compound	space group	theory	result
tetragonal ordered Ba₀.₂Sr₀.₈Zn	P4/mmm, no. 123	r2SCAN	n(Ba 5p) per atom summed over filled states 6.0; DOS-weighted average of E − EF over occupied Ba 5p states -14.03 eV; n(Zn 3d) per atom summed over filled states 10; DOS-weighted average of E − EF over occupied Zn 3d states -7.20 eV
monoclinic NiPdZn₄	C2/m, no. 12	r2SCAN	n(Ni 3d) per atom summed over filled states 9.1; DOS-weighted average of E − EF over occupied Ni 3d states -1.70 eV; n(Pd 4d) per atom summed over filled states 9.6; DOS-weighted average of E − EF over occupied Pd 4d states -3.61 eV; n(Zn 3d) per atom summed over filled states 10; DOS-weighted average of E − EF over occupied Zn 3d states -7.76 eV
orthorhombic La₂Ag₃Zn₂	Cmcm, no. 63	r2SCAN	n(La 5d) per atom summed over filled states 2.4; DOS-weighted average of E − EF over occupied La 5d states -2.08 eV; n(La 4f) per atom summed over filled states 0.2; DOS-weighted average of E − EF over occupied La 4f states -1.66 eV; n(Ag 4d) per atom summed over filled states 9.8; DOS-weighted average of E − EF over occupied Ag 4d states -5.31 eV
CaSO4·2H2O	C2/c	r2SCAN+rVV10	n(H 1s) per atom summed over filled states 0.3; hydrogen 1s band centre (filled states only, valence band top at zero) -6.85 eV; n(S 3p) per atom summed over filled states 1.2; sulfur 3p band centre (filled states only, valence band top at zero) -5.77 eV; n(O 2p) per atom summed over filled states 5.0; oxygen 2p band centre (filled states only, valence band top at zero) -2.78 eV
BaH6F8	P-62c	r2SCAN	n(Ba 5p) per atom summed over filled states 6.0; barium 5p band centre (filled states only, valence band top at zero) -7.88 eV; n(H 1s) per atom summed over filled states 0.3; hydrogen 1s band centre (filled states only, valence band top at zero) -4.86 eV; n(F 2p) per atom summed over filled states 5.7; fluorine 2p band centre (filled states only, valence band top at zero) -1.33 eV
Y2Pd3CuSn4	P-4m2	r2SCAN	n(Y 4d) per atom summed over filled states 2.0; DOS-weighted average of E − EF over occupied Y 4d states -2.08 eV; n(Pd 4d) per atom summed over filled states 9.3; DOS-weighted average of E − EF over occupied Pd 4d states -3.59 eV; n(Cu 3d) per atom summed over filled states 9.7; DOS-weighted average of E − EF over occupied Cu 3d states -3.14 eV
hexagonal LaGaAl	P-6m2, no. 187	r2SCAN	n(Ga 4p) per atom summed over filled states 2.4; DOS-weighted average of E − EF over occupied Ga 4p states -2.02 eV; n(Al 3p) per atom summed over filled states 2.1; DOS-weighted average of E − EF over occupied Al 3p states -2.25 eV
orthorhombic CaLaNi₂Pt₆B₂	Cmmm, no. 65	r2SCAN	n(La 5d) per atom summed over filled states 2.1; DOS-weighted average of E − EF over occupied La 5d states -3.92 eV; n(La 4f) per atom summed over filled states 0.2; DOS-weighted average of E − EF over occupied La 4f states -3.03 eV; n(Ni 3d) per atom summed over filled states 8.8; DOS-weighted average of E − EF over occupied Ni 3d states -1.35 eV
SbAs2Se6	C2/c	r2SCAN+rVV10	n(Se 4p) per atom summed over filled states 4.3; DOS-weighted average of E − EF over occupied Se 4p states -3.02 eV
trigonal Pd₃AuSn₂	P-3m1, no. 164	r2SCAN	n(Pd 4d) per atom summed over filled states 9.4; DOS-weighted average of E − EF over occupied Pd 4d states -3.24 eV; n(Au 5d) per atom summed over filled states 9.7; DOS-weighted average of E − EF over occupied Au 5d states -4.62 eV; n(Sn 5s) per atom summed over filled states 1.4; DOS-weighted average of E − EF over occupied Sn 5s states -8.00 eV
rhombohedral Mg₂Pt₃O₈	R-3m, no. 166	r2SCAN	n(Pt 5d) per atom summed over filled states 7.6; platinum 5d band centre (filled states only, valence band top at zero) -3.63 eV; n(O 2p) per atom summed over filled states 5.0; oxygen 2p band centre (filled states only, valence band top at zero) -3.78 eV
orthorhombic TbCoGe	Pnma, no. 62	r2SCAN	n(Tb 5d) per atom summed over filled states 2.3; DOS-weighted average of E − EF over occupied Tb 5d states -2.41 eV; n(Co 3d) per atom summed over filled states 7.8; DOS-weighted average of E − EF over occupied Co 3d states -1.93 eV; n(Ge 4s) per atom summed over filled states 1.4; DOS-weighted average of E − EF over occupied Ge 4s states -8.98 eV
rhombohedral RbIrF₆ (rubidium hexafluoroiridate(V))	R-3m, no. 166	r2SCAN	n(Rb 4p) per atom summed over filled states 6.0; rubidium 4p band centre (filled states only, valence band top at zero) -8.55 eV; n(Ir 5d) per atom summed over filled states 6.0; iridium 5d band centre (filled states only, valence band top at zero) -4.82 eV; n(F 2p) per atom summed over filled states 5.5; fluorine 2p band centre (filled states only, valence band top at zero) -4.23 eV
EuCu3Mn4O12	Im-3	r2SCAN+U	n(Mn 3d) per atom summed over filled states 4.8; DOS-weighted average of E − EF over occupied Mn 3d states -5.00 eV; n(O 2p) per atom summed over filled states 5.0; DOS-weighted average of E − EF over occupied O 2p states -4.13 eV
tetragonal BaInGa₃	I4mm, no. 107	r2SCAN	n(Ba 5p) per atom summed over filled states 5.9; DOS-weighted average of E − EF over occupied Ba 5p states -13.87 eV; n(In 5s) per atom summed over filled states 1.1; DOS-weighted average of E − EF over occupied In 5s states -5.97 eV; n(In 5p) per atom summed over filled states 2.3; DOS-weighted average of E − EF over occupied In 5p states -3.03 eV
YbFe2O4	C2/m	r2SCAN+U	n(O 2p) per atom summed over filled states 5.1; DOS-weighted average of E − EF over occupied O 2p states -4.62 eV
alpha-Bi₄(P₂Se₆)₃	-	r2SCAN+rVV10	n(Bi 6s) per atom summed over filled states 2.0; bismuth 6s band centre (filled states only, valence band top at zero) -10.26 eV; n(Bi 6p) per atom summed over filled states 2.3; n(P 3p) per atom summed over filled states 3.0; n(Se 4p) per atom summed over filled states 4.4; selenium 4p band centre (filled states only, valence band top at zero) -2.25 eV
monoclinic PtSeO₃	P2₁/m, no. 11	r2SCAN+rVV10	n(Pt 5d) per atom summed over filled states 8.3; platinum 5d band centre (filled states only, valence band top at zero) -1.83 eV; n(Se 4p) per atom summed over filled states 2.1; selenium 4p band centre (filled states only, valence band top at zero) -6.13 eV; n(O 2p) per atom summed over filled states 4.7; oxygen 2p band centre (filled states only, valence band top at zero) -4.74 eV
tetragonal Nb₄VNi₄P₄	I4/m, no. 87	r2SCAN	n(P 3p) per atom summed over filled states 3.7; DOS-weighted average of E − EF over occupied P 3p states -5.53 eV
orthorhombic Li₂La₂Si₃	Cmcm, no. 63	r2SCAN	n(La 5d) per atom summed over filled states 2.2; DOS-weighted average of E − EF over occupied La 5d states -2.16 eV; n(La 4f) per atom summed over filled states 0.1; DOS-weighted average of E − EF over occupied La 4f states -1.53 eV; n(Si 3p) per atom summed over filled states 3.1; DOS-weighted average of E − EF over occupied Si 3p states -2.20 eV
Li3Y2ScTe6	C2/m	r2SCAN+rVV10	n(Y 4d) per atom summed over filled states 1.9; n(Sc 3d) per atom summed over filled states 1.6; scandium 3d band centre (filled states only, valence band top at zero) -2.11 eV; n(Te 5s) per atom summed over filled states 1.7; tellurium 5s band centre (filled states only, valence band top at zero) -10.52 eV; n(Te 5p) per atom summed over filled states 4.8
orthorhombic La₃Hf₂O₄N₃	Imm2, no. 44	r2SCAN	n(La 5d) per atom summed over filled states 1.3; lanthanum 5d band centre (filled states only, valence band top at zero) -2.79 eV; n(La 4f) per atom summed over filled states 0.2; lanthanum 4f band centre (filled states only, valence band top at zero) -1.94 eV; n(Hf 5d) per atom summed over filled states 1.8; hafnium 5d band centre (filled states only, valence band top at zero) -3.31 eV
monoclinic PbGaF₅	C2/c, no. 15	r2SCAN	n(Ga 4p) per atom summed over filled states 0.6; gallium 4p band centre (filled states only, valence band top at zero) -3.89 eV; n(F 2p) per atom summed over filled states 5.6; fluorine 2p band centre (filled states only, valence band top at zero) -2.50 eV
monoclinic Hf₃Zr₂NbN₆	C2/m, no. 12	r2SCAN	n(Hf 5d) per atom summed over filled states 2.3; DOS-weighted average of E − EF over occupied Hf 5d states -5.17 eV; n(Zr 4d) per atom summed over filled states 2.5; DOS-weighted average of E − EF over occupied Zr 4d states -4.42 eV; n(Nb 4d) per atom summed over filled states 3.8; DOS-weighted average of E − EF over occupied Nb 4d states -3.30 eV
tetragonal Ba₂Mg₄GaSi₃	P-4m2, no. 115	r2SCAN	n(Si 3p) per atom summed over filled states 4.1; DOS-weighted average of E − EF over occupied Si 3p states -1.62 eV
Pd3Sn2Sb	Cmcm	r2SCAN	n(Sb 5s) per atom summed over filled states 1.6; DOS-weighted average of E − EF over occupied Sb 5s states -9.69 eV; n(Sb 5p) per atom summed over filled states 3.3; DOS-weighted average of E − EF over occupied Sb 5p states -3.53 eV
monoclinic AgIn₄Ga₂	Cc, no. 9	r2SCAN	n(Ag 4d) per atom summed over filled states 9.7; DOS-weighted average of E − EF over occupied Ag 4d states -5.61 eV; n(In 5s) per atom summed over filled states 1.3; DOS-weighted average of E − EF over occupied In 5s states -4.88 eV; n(In 5p) per atom summed over filled states 1.7; DOS-weighted average of E − EF over occupied In 5p states -3.31 eV
V3RuRh4	Amm2	r2SCAN	n(V 3d) per atom summed over filled states 3.8; DOS-weighted average of E − EF over occupied V 3d states -2.00 eV; n(Ru 4d) per atom summed over filled states 7.3; DOS-weighted average of E − EF over occupied Ru 4d states -2.86 eV; n(Rh 4d) per atom summed over filled states 8.2; DOS-weighted average of E − EF over occupied Rh 4d states -3.19 eV
monoclinic Rb₂KYCl₆	P2₁/c, no. 14	r2SCAN+rVV10	n(Rb 4p) per atom summed over filled states 6.0; rubidium 4p band centre (filled states only, valence band top at zero) -8.13 eV; n(K 3p) per atom summed over filled states 6.0; potassium 3p band centre (filled states only, valence band top at zero) -10.73 eV; n(Y 4d) per atom summed over filled states 1.6; n(Cl 3p) per atom summed over filled states 5.6
orthorhombic CuSbOSe	Aem2, no. 39	r2SCAN	n(Cu 3d) per atom summed over filled states 9.8; copper 3d band centre (filled states only, valence band top at zero) -2.10 eV; n(Sb 5s) per atom summed over filled states 1.7; antimony 5s band centre (filled states only, valence band top at zero) -8.06 eV; n(Sb 5p) per atom summed over filled states 1.7; antimony 5p band centre (filled states only, valence band top at zero) -4.95 eV
tetragonal Y₃ScAg₂	P4/mmm, no. 123	r2SCAN	n(Y 4d) per atom summed over filled states 2.2; DOS-weighted average of E − EF over occupied Y 4d states -1.48 eV; n(Sc 3d) per atom summed over filled states 1.7; DOS-weighted average of E − EF over occupied Sc 3d states -0.80 eV; n(Ag 4d) per atom summed over filled states 9.7; DOS-weighted average of E − EF over occupied Ag 4d states -5.27 eV
orthorhombic Fe₂HfSi	Cmcm, no. 63	r2SCAN	n(Fe 3d) per atom summed over filled states 6.8; DOS-weighted average of E − EF over occupied Fe 3d states -2.40 eV; n(Hf 5d) per atom summed over filled states 3.2; DOS-weighted average of E − EF over occupied Hf 5d states -2.32 eV; n(Si 3p) per atom summed over filled states 3.2; DOS-weighted average of E − EF over occupied Si 3p states -3.91 eV